alpha-quartz SiO2 (space group P3221), C on O's site next to C on O's site | r2SCAN | metastable E(0/+) - E_VBM: 1.26 eV
monoclinic hafnium(IV) oxide (space group P2_1/c, No. 14), hafnium vacancy complexed with the lithium interstitial | r2SCAN (remark: the host may rearrange around v_Hf–Li_i(+1); the host may rearrange around v_Hf–Li_i(0)) | metastable E(0/+) - E_VBM: 0.61 eV